DFT results

Q: What does DFT (PBEsol) give for Al5InGa2Sb2As6 (space group Pm)?
A: The volume of the unit cell is 399.2 Å³ and the number of formula units Z is 1.

Q: What does PET-OMAD-S (machine-learned potential) give for tetragonal Ba2Sr2Zn4Si3Ge (space group I4mm)?
A: The volume of the unit cell is 567.8 Å³, the number of formula units Z is 2 and the volume per atom is 23.66 Å³.

Task: estimate the DFT (r2SCAN) result for monoclinic K2Mn3S4 (space group C2/m).
Answer: volume of the unit cell 838.4 Å³, number of formula units Z 4 and volume per atom 23.29 Å³

Task: estimate the MACE-MPA-0 (machine-learned potential) result for orthorhombic VSi (space group Cmmm).
Answer: volume of the unit cell (Z = 2) 51.99 Å³ and volume per atom 13.00 Å³

Q: What does DFT (PBEsol) give for tetragonal La6CuAuGa4 (space group I4/mmm)?
A: The volume of the unit cell is 604.9 Å³ and the number of formula units Z is 2.

Q: What does MACE-MPA-0 (machine-learned potential) give for Pb2SnSSe2 (space group P-3m1)?
A: The volume of the unit cell (Z = 1) is 170.4 Å³ and the volume per atom is 28.40 Å³.

Task: estimate the DFT (r2SCAN) result for tetragonal Zr2AuSb3 (space group P-4m2).
Answer: volume of the unit cell (6 atoms) 138.7 Å³ and volume per atom 23.12 Å³

Task: estimate the DFT (r2SCAN) result for tetragonal YHfIn6 (space group P4/mmm).
Answer: volume of the unit cell 186.6 Å³ and number of atoms in the cell 8

Q: What does PBEsol+D3(BJ)-ATM give for cubic CsTaF3 (space group Pm-3m)?
A: The volume of the unit cell is 78.93 Å³ and the number of formula units Z is 1.

Q: What does HISS give for tetragonal ScN (space group P42/mnm)?
A: The volume of the unit cell (Z = 4) is 117.6 Å³.

Task: estimate the rev-vdW-DF2 result for In7GaTeSe7 (space group P3m1).
Answer: volume of the unit cell 479.0 Å³ and number of atoms in the cell 16

Task: estimate the PET-MAD-S 1.6 (machine-learned potential) result for orthorhombic YIn3N4 (space group Cmmm).
Answer: volume of the unit cell (16 atoms) 209.2 Å³ and volume per atom 13.08 Å³

Task: estimate the DFT (PBEsol) result for monoclinic Pt3Ag (space group C2/m).
Answer: volume of the unit cell (8 atoms) 122.5 Å³

Q: What does PET-MAD-S 1.6 (machine-learned potential) give for hexagonal Y3AgAl5 (space group P-62m)?
A: The volume of the unit cell (Z = 1) is 190.3 Å³.

Q: What does DFT (PBEsol) give for orthorhombic Ba2La2S5 (space group Ima2)?
A: The volume of the unit cell (36 atoms) is 1150 Å³.

Q: What does hybrid DFT (HSE06) give for orthorhombic LaInZnTe3 (space group Cmcm)?
A: The volume of the unit cell is 832.5 Å³, the number of formula units Z is 4 and the volume per atom is 34.69 Å³.

Task: estimate the revPBE+D3 result for cubic Al3BP4 (space group P-43m).
Answer: volume of the unit cell 144.9 Å³ and number of formula units Z 1

Task: estimate the optB88-vdW result for LaTiC (space group Pmmn).
Answer: volume of the unit cell (Z = 2) 123.5 Å³ and volume per atom 20.58 Å³

Q: What does r2SCAN+SOC give for Sr3Zn3Bi2AsH3 (space group R3)?
A: The volume of the unit cell (hexagonal axes) is 763.2 Å³, the number of formula units Z is 3 and the volume per atom is 21.20 Å³.

Task: estimate the PET-OMAD-S (machine-learned potential) result for orthorhombic AgSbS2 (space group Pnma).
Answer: volume of the unit cell (16 atoms) 364.8 Å³

Q: What does DFT (PBEsol) give for rhombohedral WPt3 (space group R-3m)?
A: The volume of the unit cell (hexagonal axes) is 181.5 Å³ and the number of formula units Z is 3.

Task: estimate the r2SCAN+rVV10 result for K3HSe2O8 (space group C2/c).
Answer: volume of the unit cell 833.8 Å³ and number of formula units Z 4

Task: estimate the MS-PBEl result for trigonal CsRbAg2Te2 (space group P-3m1).
Answer: volume of the unit cell 224.9 Å³, number of formula units Z 1 and volume per atom 37.49 Å³

Q: What does PBEsol+D3(BJ) give for trigonal HgCdSTe (space group P3m1)?
A: The volume of the unit cell is 113.7 Å³, the number of formula units Z is 1 and the volume per atom is 28.43 Å³.